{"compound": "ZnHgSTe", "space_group": "R3m, No. 160", "method": "DFT-PBE", "unit cell volume (hexagonal axes) [Å³]": 676.9, "number of formula units Z": 6}
{"compound": "AuMn3N", "space_group": "Pm-3m, No. 221", "method": "hybrid DFT (HSE06)", "remark": "not the ground state", "unit cell volume [Å³]": 67.03, "number of formula units Z": 1, "volume per atom [Å³]": 13.41}
{"compound": "TaZrYLu", "space_group": "Pmm2, No. 25", "method": "optB88-vdW", "unit cell volume [Å³]": 96.75, "number of formula units Z": 1, "volume per atom [Å³]": 24.19}
{"compound": "wurtzite CdS", "space_group": "P63mc", "method": "PET-OMat-S (machine-learned potential)", "unit cell volume (Z = 2) [Å³]": 104.7}